- Ti4S5Se3 (P3m1, #156): PBE+D3(BJ) volume of the conventional unit cell 231.3 Å³, number of formula units Z 1, volume per atom 19.27 Å³
- Rb3BS3 (P21/c): r²SCAN+rVV10 volume of the unit cell (Z = 4) 813.1 Å³
- Mg2Si2(BF4)3F9 (P3, #143): DFT-r2SCAN unit cell volume (28 atoms) 336.8 Å³, volume per atom 12.03 Å³
- SiGe (Iba2, #45): Tersoff (force field) cell volume V (16 atoms) 313.6 Å³
- RbPb(CO3)Cl (P-6m2): DFT-r2SCAN unit cell volume (7 atoms) 143.5 Å³
- ZrV2C2 (Immm): PET-MAD-S 1.6 (machine-learned potential) unit cell volume (10 atoms) 125.4 Å³
- C15H15NO4 (P-1, #2): r²SCAN+rVV10 unit-cell volume (70 atoms) 631.4 Å³
- HfTi2Se (Cmcm, #63): DFT-r2SCAN volume of the unit cell (Z = 4) 278.1 Å³, volume per atom 17.38 Å³
- La6Pt4NiAuIn6 (P-62m, #189): DFT-r2SCAN unit cell volume (18 atoms) 430.6 Å³, volume per atom 23.92 Å³
- Hf2ZrMoN4 (P3m1, #156): PET-OMAD-S (machine-learned potential) volume of the conventional unit cell 90.98 Å³, number of atoms in the cell 8
- CaThO3 (R3c, #161): DFT-HSE06 cell volume (hexagonal axes) 478.8 Å³, number of atoms in the cell 30
- Heusler YPd2Sn: DFT-r2SCAN conventional cell volume (Z = 4) 307.8 Å³
- Ta4Rh5Ga (Pmmm, #47): DFT-r2SCAN unit cell volume (10 atoms) 153.1 Å³
- MgCuZn (Imma, #74): WC unit cell volume (Z = 4) 174.9 Å³
- Cd2ZnSSe2 (P3m1, #156): PBEsol+D3(BJ) volume of the conventional unit cell (Z = 1) 148.8 Å³
- Ba2PtOsN2 (P-3m1, #164): r²SCAN+rVV10 unit-cell volume (Z = 1) 156.4 Å³
- TiHfCN (R3m, #160): MACE-MPA-0 (machine-learned potential) volume of the conventional unit cell (hexagonal axes) 132.0 Å³, number of formula units Z 3, volume per atom 11.00 Å³
- Ti12Zn3Sn (Im-3m, #229): DFT-PBEsol cell volume (Z = 2) 509.9 Å³
- Ba2FeH6 (Fm-3m, #225): DFT-r2SCAN unit cell volume 482.4 Å³, number of formula units Z 4
- Mn2CoCu3Ni2 (Fmmm, #69): DFT-PBEsol unit cell volume 358.7 Å³, number of formula units Z 4
- Cu2SeI (P-3m1, #164): DFT-r2SCAN volume of the unit cell (8 atoms) 187.8 Å³, volume per atom 23.47 Å³
- Zr3NbAl2C2 (P3m1, #156): MACE-MPA-0 (machine-learned potential) unit-cell volume 132.8 Å³, number of formula units Z 1
- KNbN2 (I-42d): DFT-PBE volume of the conventional unit cell 300.2 Å³, number of atoms in the cell 16
- Ge2Ga2Se5 (R3m): r²SCAN+rVV10 conventional cell volume (hexagonal axes, 27 atoms) 605.3 Å³, volume per atom 22.42 Å³
- CaCu3O(PO4)3 (P2_1/m, #11): DFT-r2SCAN cell volume V 456.4 Å³, number of atoms in the cell 40
- Be2Cd2S3Te (R3m, #160): DFT-PBEsol cell volume V (hexagonal axes, 24 atoms) 511.5 Å³, volume per atom 21.31 Å³
- Al23SnB8N32 (P1): DFT-r2SCAN cell volume 1252 Å³, number of formula units Z 2
- ScPd5P (P4/mmm): HSE12s+SOC unit cell volume 106.6 Å³, number of formula units Z 1
- SnPtS4 (Imma): r²SCAN+rVV10 unit cell volume (Z = 4) 522.8 Å³, volume per atom 21.78 Å³
- FeIr6Co (P4/mmm, #123): DFT-PBE (remark: not the ground state; doubtful) unit cell volume 110.3 Å³, number of atoms in the cell 8
- Pb6OTe5 (C2/m): GFN1-xTB (tight binding) unit cell volume (Z = 2) 643.9 Å³, volume per atom 26.83 Å³
- smithsonite (ZnCO3) (R-3c): DFT-PBEsol unit cell volume (hexagonal axes, 30 atoms) 280.4 Å³, volume per atom 9.348 Å³